Crystal & Space group & Functional & Result \\
\hline
Pt₃Te₂ & C2/c & r2SCAN & mean Bader charge (Pt) -0.33 e; mean Bader charge (Te) 0.49 e \\
CuPdRh₂O₆ & Cmmm & r2SCAN+U & mean Bader charge (Cu) 1.20 e; mean Bader charge (Pd) 1.08 e; mean Bader charge (Rh) 1.60 e; mean Bader charge (O) -0.92 e \\
Na₈OI₃Br₃ & R3̄m & r2SCAN+rVV10 & mean Bader charge (Na) 0.86 e; mean Bader charge (O) -1.63 e; mean Bader charge (I) -0.86 e; mean Bader charge (Br) -0.89 e \\
Cr₅Fe & Cmmm & r2SCAN & mean Bader charge (Cr) 0.12 e; mean Bader charge (Fe) -0.58 e \\
Nd₃Bi₇ & Immm & r2SCAN+rVV10 & mean Bader charge (Nd) 1.45 e; mean Bader charge (Bi) -0.62 e \\
Co4SnS8 & F-43m & r2SCAN & mean Bader charge (Co) 0.79 e; mean Bader charge (Sn) 1.51 e; mean Bader charge (S) -0.58 e \\
Ba₃O₂(AsO₄) & Cmc2₁ & r2SCAN & mean Bader charge (Ba) 1.60 e; mean Bader charge (As) 2.75 e; mean Bader charge (O) -1.26 e \\
Pd4Cu2Ga & P1 & r2SCAN & mean Bader charge (Pd) -0.26 e; mean Bader charge (Cu) 0.20 e; mean Bader charge (Ga) 0.66 e \\
MgCoZn11 & C2/m & r2SCAN & mean Bader charge (Mg) 1.62 e; mean Bader charge (Co) -0.42 e; mean Bader charge (Zn) -0.11 e \\
YRuGe & I4/mmm & r2SCAN & mean Bader charge (Y) 1.65 e; mean Bader charge (Ru) -0.73 e; mean Bader charge (Ge) -0.92 e \\
Sr₂CuTiS₅ & Cmc2₁ & r2SCAN & mean Bader charge (Sr) 1.53 e; mean Bader charge (Cu) 0.60 e; mean Bader charge (Ti) 1.88 e; mean Bader charge (S) -1.11 e \\
Np₂Tc₃Si₄ & P2₁/c & r2SCAN & mean Bader charge (Np) 1.33 e; mean Bader charge (Tc) -0.50 e; mean Bader charge (Si) -0.28 e \\
Co3AlSi5 & C2/c & r2SCAN & mean Bader charge (Co) -1.33 e; mean Bader charge (Al) 2.16 e; mean Bader charge (Si) 0.37 e \\
Li₂TlSb & Fm3̄m & r2SCAN & mean Bader charge (Li) 0.88 e; mean Bader charge (Tl) -0.22 e; mean Bader charge (Sb) -1.54 e \\
Ag3(AsF6)Br2 & C2/m & r2SCAN & mean Bader charge (Ag) 0.61 e; mean Bader charge (As) 3.25 e; mean Bader charge (Br) -0.42 e; mean Bader charge (F) -0.71 e \\
Hf₂AuZn & P4/mmm & r2SCAN & mean Bader charge (Hf) 1.26 e; mean Bader charge (Au) -1.85 e; mean Bader charge (Zn) -0.67 e \\
V(SO₄)₂ & P1 & r2SCAN+U & mean Bader charge (V) 2.32 e; mean Bader charge (S) 4.08 e; mean Bader charge (O) -1.31 e \\
CaAg₁₂ & I4/mmm & r2SCAN & mean Bader charge (Ca) 1.47 e; mean Bader charge (Ag) -0.12 e \\
FrMnHP3O10 & C2 & r2SCAN+U & mean Bader charge (Fr) 0.95 e; mean Bader charge (Mn) 1.99 e; mean Bader charge (H) 0.67 e; mean Bader charge (P) 3.88 e; mean Bader charge (O) -1.52 e \\
Sr₅Hf₃F₂₂ & P2₁2₁2 & r2SCAN & mean Bader charge (Sr) 1.74 e; mean Bader charge (Hf) 2.94 e; mean Bader charge (F) -0.80 e \\
Rb₂B₂S₇ & C2/c & r2SCAN+rVV10 & mean Bader charge (Rb) 0.84 e; mean Bader charge (B) 1.66 e; mean Bader charge (S) -0.71 e \\
NH4YbP2O7 & P21/c & r2SCAN & mean Bader charge (N) -1.17 e; mean Bader charge (H) 0.51 e; mean Bader charge (Yb) 2.30 e; mean Bader charge (P) 3.88 e; mean Bader charge (O) -1.56 e \\
Ag₅Zn₂Al₂ & P1̄ & r2SCAN & mean Bader charge (Ag) -0.47 e; mean Bader charge (Zn) 0.16 e; mean Bader charge (Al) 1.00 e \\
La2CoRhSi4 & Amm2 & r2SCAN & mean Bader charge (La) 1.48 e; mean Bader charge (Co) -0.29 e; mean Bader charge (Rh) -1.21 e; mean Bader charge (Si) -0.36 e \\
NdNiSi₂ & Cmcm & r2SCAN & mean Bader charge (Nd) 1.51 e; mean Bader charge (Ni) -0.83 e; mean Bader charge (Si) -0.34 e \\
C₁₆H₁₅ClN₂OS & P1̄ & r2SCAN+rVV10 & mean Bader charge (C) 0.15 e; mean Bader charge (H) 0.11 e; mean Bader charge (O) -1.22 e; mean Bader charge (N) -1.32 e; mean Bader charge (S) -0.01 e; mean Bader charge (Cl) -0.25 e \\
MnWO3 & R-3 & r2SCAN+U & mean Bader charge (Mn) 1.54 e; mean Bader charge (W) 2.45 e; mean Bader charge (O) -1.33 e \\
Ti₅Ga & P6̄2m & r2SCAN & mean Bader charge (Ti) 0.30 e; mean Bader charge (Ga) -1.48 e \\
Pd3Te4 & R-3m & r2SCAN+rVV10 & mean Bader charge (Pd) -0.17 e; mean Bader charge (Te) 0.13 e \\
MgFeCrO₄ & P4₁22 & r2SCAN+U & mean Bader charge (Mg) 1.75 e; mean Bader charge (Fe) 1.91 e; mean Bader charge (Cr) 1.86 e; mean Bader charge (O) -1.38 e \\
NaPdH2 & P4/mmm & r2SCAN & mean Bader charge (Na) 0.83 e; mean Bader charge (Pd) -0.22 e; mean Bader charge (H) -0.31 e \\
CaScTe2 & R-3m & r2SCAN+rVV10 & mean Bader charge (Ca) 1.41 e; mean Bader charge (Sc) 1.56 e; mean Bader charge (Te) -1.49 e \\